DFT results

NbMgTeO6 (P-31c, No. 163) / r²SCAN / spin polarisation of the current: -43 %
PuI2 (P63mc, No. 186) / r²SCAN+rVV10 / spin polarisation of the current: 100 %